DFT results

Fe4GdSc (F-43m, No. 216) by DFT (PBEsol) -> cell volume V 341.0 Å³, number of atoms in the cell 24